Calculated properties

Q: What does r²SCAN+rVV10 give for TiSi(001) deposited on RbO(011) (remark: this method failed a lab check: work of separation)?
A: The work of separation is 0.81 J/m².

Q: What does r²SCAN+rVV10 give for Hf₃Ge₂(100) deposited on BeS(110) (remark: this method failed a lab check: work of separation)?
A: The work of separation is 1.20 J/m².

Task: estimate the r²SCAN+rVV10 result for P42/mnm MgF2(100) on C2/m In2Ge2O7(110).
Answer: work of separation 0.952 J/m², shortest distance across 2.01 Å and interface dipole -0.0679 eV

Q: What does r²SCAN+rVV10 give for CuAl(001) deposited on NaYS₂(101̄4) (remark: this method failed a lab check: work of separation)?
A: The work of separation is 0.985 J/m².

Q: What does r²SCAN+rVV10 give for the TiSi₂(111) (C49 structure)/Sn(100) interface?
A: The work of separation is 1.20 J/m², the work of adhesion (at most twice the metal's surface energy) is 1.19 J/m², the contact angle is 0 degrees and the spacing is 2.09 Å.

Task: estimate the r²SCAN+rVV10 result for SrS(100) deposited on Sr₃As₄(110).
Answer: work of separation 0.561 J/m², shortest distance across 2.98 Å and interface dipole -0.416 eV

Q: What does r²SCAN+rVV10 give for La₂BiO₂(101) deposited on ZrW₂(100)?
A: The work of separation is 2.76 J/m², the shortest distance across is 2.11 Å and the contact potential is -0.565 eV.

Task: estimate the r²SCAN+rVV10 result for Nb₂B₃(111) deposited on Cu(111), lattice match 4.
Answer: work of separation 3.16 J/m², shortest distance across 2.04 Å and contact potential -0.611 eV

Task: estimate the r²SCAN+rVV10 result for the Ni₂B(112) (CuAl2 type)/Au(111) interface.
Answer: work of separation 3.14 J/m², contact angle 0 degrees and spacing 1.58 Å

Task: estimate the r²SCAN+rVV10 result for Pd(111) deposited on ThSiO₄(100) (remark: this method failed a lab check: work of separation).
Answer: work of separation 1.23 J/m²

Q: What does r²SCAN+rVV10 give for Mo₅Si₃(100) deposited on PbS(100) (remark: this method failed a lab check: work of separation)?
A: The work of separation is 1.95 J/m².

Q: What does r²SCAN+rVV10 give for Pt₂Si(101) deposited on Bi₄Ge₃O₁₂(110), lattice match 2 (remark: this method failed a lab check: work of separation)?
A: The work of separation is 1.08 J/m².